Computed values

Formula & Space group & Functional & Remark & Total spin moment per formula unit [μB] \\
\hline
V3MnAl2C2 & P3m1 & SCAN+rVV10 & another spin order may be lower & 2.75 \\
NiSb2VO6 & P2_1/c, No. 14 & r2SCAN & another spin order may be lower & 2.99 \\
Ni2V4O13 & P-1 & r2SCAN+U & the magnetic order is undecided & 2.00 \\
GaIr2Fe4Si & P-4m2, No. 115 & r2SCAN & - & 10.87 \\
silver indium telluride (AgInTe2) & I-42d, No. 122 & r2SCAN+rVV10 & - & 0.00 \\
chromium disilicide (CrSi2) & Fddd, No. 70 & r2SCAN & - & 0.00 \\
Al2Cr2CdO7 & C2/c, No. 15 & r2SCAN & another spin order may be lower & 5.99 \\
BaTiTeO6 & P312 & r2SCAN & - & 0.00 \\
TaHf2C & C222_1, No. 20 & r2SCAN & - & 0.00 \\
ThGeS & I4/mmm, No. 139 & r2SCAN+rVV10 & - & 0.00 \\
NbTaTi14 & Amm2, No. 38 & r2SCAN & - & 0.00 \\
VMn2Te5 & P-1, No. 2 & r2SCAN+rVV10 & - & 9.11 \\
Ta2Ni2Ga & P4/mbm & r2SCAN & - & 0.00 \\
HfCdBr6 & R-3, No. 148 & HSE06+D3 & - & 0.00 \\
MnHf3N & Cmcm, No. 63 & r2SCAN & - & 0.00 \\
WAlCl8 & Cmcm, No. 63 & r2SCAN & the magnetic order is undecided & 1.0 \\